r2SCAN predicts that tetragonal Ni2RhPt (space group P4/mmm, tetragonal) has a site-projected magnetic moment of Ni of 0.98 μ_B, a site-projected magnetic moment of Rh of 0.88 μ_B and a site-projected magnetic moment of Pt of 0.43 μ_B.

r²SCAN+rVV10 gives TlPa2Cl8 (space group P-1) a site-projected magnetic moment of Pa of 1.33 μ_B.

r2SCAN predicts that Li4CuOsO6 (space group C2) has a site-projected magnetic moment of Cu of -0.83 μ_B and a site-projected magnetic moment of Os of 1.16 μ_B.

r2SCAN gives TiFeCo4 (space group F-43m) a site-projected magnetic moment of Ti of -0.78 μ_B, a site-projected magnetic moment of Fe of 3.12 μ_B and a site-projected magnetic moment of Co of 1.77 μ_B.